Ti₂ZnGe₃ [Amm2] by r2SCAN → energy above the ground-state hull 46 meV per atom, energy of cohesion 4.14 eV per atom, DOS at the Fermi level 0.47 per eV per atom, bare Sommerfeld coefficient 6.72 mJ/(mol K²), ρ 6.69 g/cc
Ba2ZrPdO6 [Fm-3m] by r2SCAN → min. optical phonon freq. at Γ (imag. as negative) 120.5 cm^-1, average linear thermal expansion coefficient at 300 K 7.914 ppm/K, average Grüneisen parameter at 300 K 1.603, isobaric heat capacity Cp at T = 300 K 205.0 J/(mol K), S at 298.15 K 223.6 J/(mol K)
CaAgAl [Pnma] by r2SCAN → energy above the ground-state hull 2 meV per atom, energy of cohesion 3.19 eV per atom, DOS at the Fermi level 0.32 per eV per atom, bare Sommerfeld coefficient 2.25 mJ/(mol K²), ρ 4.38 g/cc
AgSn₂Bi [P4/mmm] by r2SCAN+rVV10 → energy above the ground-state hull 177 meV per atom, energy of cohesion 2.98 eV per atom, DOS at the Fermi level 0.53 per eV per atom, bare Sommerfeld coefficient 5.00 mJ/(mol K²), ρ 9.10 g/cc, energy of formation including the spin-orbit interaction 0.177 eV per atom
FeRh6Ga5 [Cmmm] by r2SCAN → energy above the ground-state hull 0.0 meV per atom, energy of cohesion 4.96 eV per atom, DOS at the Fermi level 0.31 per eV per atom, bare Sommerfeld coefficient 8.6 mJ/(mol K²), ρ 10.5 g/cc
LaAgAuIn [F4̄3m] by r2SCAN → energy above the ground-state hull 61 meV per atom, energy of cohesion 3.74 eV per atom, DOS at the Fermi level 0.37 per eV per atom, bare Sommerfeld coefficient 3.44 mJ/(mol K²), ρ 9.97 g/cc, energy of formation including the spin-orbit interaction -0.591 eV per atom
perovskite Ti₃AlC by PBEsol+DMFT → electronic specific heat coefficient 7.580 mJ/(mol K²)
zircon-type YAsO₄ [I4₁/amd] by PET-OMAD-S (machine-learned potential) → average linear thermal expansion coefficient at 300 K 3.939 ppm/K, average Grüneisen parameter at 300 K 0.653, isobaric heat capacity Cp at T = 300 K 112.08 J/(mol K), S at 298.15 K 115.74 J/(mol K); vs experiment: heat capacity = 120.75 J/(mol K) (single crystal, 298.15 K)
Ti₃Au [P4/mmm], under biaxial strain of +2% in the (001) plane, other dimensions fixed by PBEsol+DMFT → electronic specific heat coefficient 13.560 mJ/(mol K²)
KAg₂SnCl₈ [P1̄] by r2SCAN+rVV10 → energy above the ground-state hull 72 meV per atom, energy of cohesion 2.88 eV per atom, DOS at the Fermi level 0.15 per eV per atom, bare Sommerfeld coefficient 4.2 mJ/(mol K²), ρ 3.55 g/cc, energy of formation including the spin-orbit interaction -1.113 eV per atom
CsH2Te [Cmcm] by r2SCAN+rVV10 → energy above the ground-state hull 54 meV per atom, energy of cohesion 2.49 eV per atom, DOS at the Fermi level 0.09 per eV per atom, bare Sommerfeld coefficient 0.84 mJ/(mol K²), ρ 4.05 g/cc, energy of formation including the spin-orbit interaction -0.498 eV per atom
RuPt₂Au [R3̄m], (112̄0)-oriented surface, film 4.1 angstroms in thickness by PBEsol+DMFT → electronic specific heat coefficient 18.556 mJ/(mol K²)
hexagonal Li₃P by PET-OMAD-S (machine-learned potential) → min. optical phonon freq. at Γ (imag. as negative) 125.4 cm^-1, average linear thermal expansion coefficient at 300 K 21.66 ppm/K, linear thermal expansivity normal to the c-axis at 300 K 25.76 ppm/K, c-axis coefficient of thermal expansion (CTE) at 300 K 13.45 ppm/K, average Grüneisen parameter at 300 K 1.084, isobaric heat capacity Cp at T = 300 K 84.16 J/(mol K)
Y3Mg2VS8 [R-3m] by r2SCAN → lattice vibrational entropy at 50 K 32 J/(mol K), lattice vibrational entropy at 100 K 112 J/(mol K), lattice vibrational entropy at 200 K 276 J/(mol K), lattice vibrational entropy at 298 K 396 J/(mol K), lattice vibrational entropy at 600 K 627 J/(mol K), lattice vibrational entropy at 1000 K 804 J/(mol K)
NiPt₅ [Cmmm] by r2SCAN → constant-volume heat capacity (Cv, 50 K) 60.0 J/(mol K), constant-volume heat capacity (Cv, 100 K) 112.2 J/(mol K), constant-volume heat capacity (Cv, 200 K) 138.6 J/(mol K), constant-volume heat capacity (Cv, 298 K) 144.6 J/(mol K), constant-volume heat capacity (Cv, 600 K) 148.2 J/(mol K), constant-volume heat capacity (Cv, 1000 K) 149.4 J/(mol K)
Nb₃Ru₅B₂ [P4/mbm] by r2SCAN → energy above the ground-state hull 0.0 meV per atom, energy of cohesion 6.83 eV per atom, DOS at the Fermi level 0.20 per eV per atom, bare Sommerfeld coefficient 4.7 mJ/(mol K²), ρ 10.08 g/cc